Calculated properties

| formula | functional | remark | valence offset (film less substrate) [eV] | conduction offset (film less substrate) [eV] |
|---|---|---|---|---|
| Cmc2_1 Ag2GeS3 (100)/P6_3mc CdSe (10-10) junction | r2SCAN+rVV10 with HSE06 band edges | - | 0.0188 | 0.182 |
| P-4m2 InGaSb2 (112) [zincblende (110)]/F-43m InAs (110) junction, fit 2 | r2SCAN+rVV10 | not checked against measurements | 0.67 | 0.49 |
| Cmc21 Y3GaO6(110) on I4/mmm BaO2(110) | r2SCAN+rVV10 with HSE06 band edges | - | -0.95 | 0.63 |
| Cmc21 Cs2Se3(010) on F-43m GaAs(110), fit 4 | r2SCAN+rVV10 with HSE06 band edges | - | 0.504 | 0.836 |
| Pnma Sr2Si (010)/Pnma SnSe (100) junction | r2SCAN+rVV10 with HSE06 band edges | - | 0.41 | 0.22 |
| I4/mmm RbAgO(101) on P42/mnm SnO2(101), fit 2 | r2SCAN+rVV10 with HSE06 band edges | - | 2.14 | 2.17 |
| Cmc21 Mg2PN3(100) on P42/mnm NiF2(101) | r2SCAN+rVV10 with HSE06 band edges | - | 1.77 | 0.93 |
| F-43m AlAs (111)A/I-42m Ag2BaGeS4 (100) junction | r2SCAN+rVV10 with HSE06 band edges | - | -0.08 | 0.28 |